{"formula": "ordered In0.6Al0.4P", "sg": "No. 160", "xc": "PBEsol", "remark": "doubtful", "mean electronic relative permittivity": 9.835, "long-wavelength refractive index (mean over directions)": 3.136}